When CdIn2GeSbAs3 [Cm, no. 8] is calculated with OFR2, the unit cell volume is 448.3 Å³ and the number of formula units Z is 2.
When LiLuPdSn [F-43m, no. 216] is calculated with PBEsol, the unit cell volume is 284.3 Å³ and the number of formula units Z is 4.
When Lu2GeSiO7 [Pm, no. 6] is calculated with SevenNet-0 (machine-learned potential), the unit cell volume (Z = 2) is 284.4 Å³.
We ran MACE-MPA-0 (machine-learned potential) on ordered Mg0.5Zn0.5SnO3 [R3, no. 146] and found that its unit cell volume (hexagonal axes) is 353.8 Å³, its number of atoms in the cell is 30 and its volume per atom is 11.79 Å³.